CoCeAs2 [P4/nmm] (same cell size and shape as CePdAs2) was studied in PBEsol, where its near-EF spin polarization equals 14.83 % and its largest single-site spin moment (m_max) equals 0.685 μ_B. L21 InAu2Ho(110) surface (4.9 Å thick film) was studied in PBEsol, where its near-EF spin polarization equals -73.76 % and its largest single-site spin moment (m_max) equals 3.457 μ_B.